DFT-r2SCAN run on monoclinic CrLa₂O₆ (C2/c, monoclinic) finished: second-order elastic constant C46 = -3.2 GPa